Calculated properties

At the LDA level, Nb₆BS₃ (P6₃22) shows a volume of the conventional unit cell of 302.4 Å³ and a number of atoms in the cell of 20. At the r2SCAN+SOC level, ZnSr₂ (I4/mmm) shows a unit cell volume (Z = 2) of 223.8 Å³ and a volume per atom of 37.31 Å³.